DFT results

We ran DFT-r2SCAN on Mo2O9Zn3 (P2_1/m, monoclinic) and found that its specific heat at constant volume at 298 K is 0.501 J g⁻¹ K⁻¹. When Ta2Cr3Ge (P63/mmc) is calculated with DFT-r2SCAN, the Cr NQCC (absolute value) is 20.0 MHz, the maximum chromium nuclear quadrupole resonance (NQR) frequency is 10.2 MHz, the V_zz at the Ge nucleus is -9.09 ×10²¹ V/m², the quadrupole asymmetry parameter for germanium is 0.00, the Ge NQCC (absolute value) is 43.1 MHz and the maximum germanium nuclear quadrupole resonance (NQR) frequency is 7.18 MHz. When MgSiAs2 (110) on CdSiAs2 (110) is calculated with r2SCAN+rVV10, the separation work is 1.63 J/m^2, the closest approach of atoms across the junction is 2.36 Å and the interface dipole Δ is -0.18 eV. When Cu2S3SeSnZn (P1, triclinic) (T/K = 300) is calculated with DFT-r2SCAN, the κ_L is 7.9 W/m-K, the lattice thermal conductivity without isotope scattering is 8.0 W/m-K, the lattice thermal conductivity at a grain size of 100 nm is 3.1 W/m-K, the lattice thermal diffusivity is 4.2 mm²/s, the ρc_v is 1.86 MJ/(m³ K) and the heat-capacity-weighted phonon–phonon linewidth in per cent of frequency is 2.4. We ran DFT-r2SCAN on Y4RuIr2 (R-3m) and found that its reflectivity for light of wavelength 450 nm is 40 %, its reflectivity for light of wavelength 550 nm is 45 %, its reflectivity for light of wavelength 633 nm is 52 % and its reflectivity for light of wavelength 650 nm is 54 %. When BiIn2SbTe6 (Pm) (-1.5% biaxial strain in the (001) plane) is calculated with r2SCAN+D3(BJ), the min. optical phonon freq. at Γ (imag. as negative) is 34.07 1/cm. When Cd replacing Zn (Cd_Zn) in MgSrZn (P-6m2, hexagonal) (1 of 12 replaced) is calculated with MS1 (remark: doubtful: it includes the strain energy of another functional's geometry), the substitution energy E_sub is -0.4 eV. We ran HISS on CSc6 (P-31m, trigonal) and found that its K_0 is 59 GPa. We ran PET-OMat-S (machine-learned potential) on Na2TlBiBr6 (R3) and found that its C44 is 6.05 GPa, its ω_max(Γ) of the simulation cell is 152.4 1/cm, its ν (Hill average) is 0.341, its longitudinal sound speed in the polycrystalline material is 2.220 km s⁻¹, its transverse sound velocity v_t of the polycrystalline aggregate is 1.090 km s⁻¹ and its Θ_D (elastic) is 110.7 K. When neutral interstitial B (B_i) in IrTi3 (Fm-3m, cubic) (Ir-rich environment, 32 atoms per supercell) is calculated with DFT-r2SCAN, the defect formation energy is 0.4 eV. We ran r2SCAN+D4 on TiTaSe4 (P2/m) and found that its sliding energy barrier is 2.18 meV Å⁻² and its barrier height for layer gliding (at the higher-barrier gap where there are two) is 2.18 meV Å⁻². When the (01-12) surface of Cu3Zn2Al3 (R-3m) is calculated with DFT-r2SCAN, the surface energy σ is 1.2 J/m^2. We ran r2SCAN+rVV10 on Ba2Nb5O9 (001) on YZn (100) and found that its separation work is 2.03 J/m^2, its d_min (film–substrate) is 2.34 Å and its work function of the film minus that of the substrate is -0.441 eV. When P63/mmc Hf(0001) on P-6m2 GaSe(0001) is calculated with r2SCAN+rVV10 (remark: this method failed a lab check: work of separation), the separation work is 1.78 J/m^2. When S3SbTl3 (R3m, rhombohedral) is calculated with r2SCAN+rVV10, the formation enthalpy is -0.4 eV per atom. We ran DFT-HSE06 on Cs2F5Ni (P4/mmm, tetragonal) (ε = -3.6% along [001], all other strain components zero) and found that its calculated band-gap energy is 3.6 eV.